Simulation summary

compound	symmetry	theory	result
m-Li2ZrO3	-	PBE0	conventional cell volume 242.2 Å³; number of atoms in the cell 24; volume per atom 10.09 Å³
Sr2HfIrO6	C2/m	r2SCAN+D3(BJ)	unit cell volume 256.7 Å³; number of formula units Z 2; volume per atom 12.84 Å³
Ra2SnTe2S2	P21/m	r2SCAN+rVV10	unit-cell volume 493.9 Å³; number of atoms in the cell 14
orthorhombic AlB7N8	#44	rev-vdW-DF2	cell volume V (32 atoms) 309.7 Å³
HfCrN	P4/nmm	GGA-PBEsol	unit-cell volume (6 atoms) 69.69 Å³; volume per atom 11.62 Å³
Li6Mn2O5F3	Cc	HSE06	volume of the unit cell 540.8 Å³; number of formula units Z 4
orthorhombic Ca3Cu11	#71	r2SCAN+rVV10	conventional cell volume (28 atoms) 451.4 Å³
Y2Co3Al	R-3m	r²SCAN	unit cell volume (hexagonal axes, 18 atoms) 283.2 Å³
tetragonal InAlSi2Se4S2	#140	r2SCAN+rVV10	unit cell volume 1115 Å³; number of formula units Z 4; volume per atom 27.88 Å³
tetragonal LaGeTe	#139	r2SCAN+rVV10	cell volume V (12 atoms) 340.3 Å³; volume per atom 28.36 Å³
beta-MoSi2	#180	LDA	conventional cell volume 117.1 Å³; number of atoms in the cell 9; volume per atom 13.01 Å³
orthorhombic Ta2Mo2Ge3Si5	#38	GGA-PBEsol	unit cell volume 345.4 Å³; number of formula units Z 2
orthorhombic MgZnS2	#26	GGA-PBEsol	unit cell volume 166.9 Å³; number of formula units Z 2
cubic Cs2UBr6	#225	r²SCAN	unit-cell volume (36 atoms) 1407 Å³
tetragonal Rb2NiF4	#139	r²SCAN	conventional cell volume (Z = 2) 228.3 Å³
rock-salt ScBi	#225	r²SCAN	volume of the conventional unit cell (8 atoms) 217.5 Å³; volume per atom 27.19 Å³
tetragonal Tl2ZnSnTe4	#121	r2SCAN+rVV10	conventional cell volume (16 atoms) 504.8 Å³
tetragonal Ba2CaMg3Sn4	#115	r²SCAN	volume of the unit cell 310.0 Å³; number of formula units Z 1; volume per atom 31.00 Å³
trigonal Sc7B8O3	#164	r²SCAN	volume of the conventional unit cell (18 atoms) 186.5 Å³
ThNiBN	P4/nmm	r2SCAN+rVV10	volume of the unit cell 100.1 Å³; number of atoms in the cell 8; volume per atom 12.51 Å³
orthorhombic CsNO3	#59	r²SCAN	cell volume V 175.5 Å³; number of formula units Z 2
monoclinic SbAs3Se2Te4	#6	BEEF-vdW	unit cell volume (10 atoms) 301.0 Å³; volume per atom 30.10 Å³
double perovskite Ba2ZnMoO6	-	r²SCAN	unit-cell volume (Z = 4) 534.0 Å³
tetragonal ordered AlAs0.5P0.5	#115	MS2	conventional cell volume 86.79 Å³; number of atoms in the cell 4
Sc6IrTeSe	P-62c	PET-OMAD-S (machine-learned potential)	cell volume V (18 atoms) 367.8 Å³
In5Ga3N8	C2/m	GGA-PBEsol	cell volume (32 atoms) 364.8 Å³
PbMg7S6Se2	P3m1	GGA-PBEsol	unit cell volume (16 atoms) 394.5 Å³
tetragonal Ca2Ir4ZnSn3	#115	PET-OMAD-S (machine-learned potential)	unit-cell volume 201.3 Å³; number of atoms in the cell 10
orthorhombic IrB2	#59	r2SCAN+D3(BJ)+SOC	cell volume V 56.50 Å³; number of atoms in the cell 6
tetragonal B3N2P	#119	AM05	volume of the conventional unit cell (Z = 2) 91.00 Å³; volume per atom 7.583 Å³
monoclinic Co2GeSi	#4	PET-OMat-S (machine-learned potential)	unit cell volume 93.36 Å³; number of formula units Z 2; volume per atom 11.67 Å³
karrooite (MgTi2O5)	-	GGA-PBE	volume of the unit cell 372.7 Å³; number of formula units Z 4; volume per atom 11.65 Å³